DFT results

AgLa2KTe4 (#14) by r2SCAN meta-GGA => formation energy per atom -1.5 eV atom⁻¹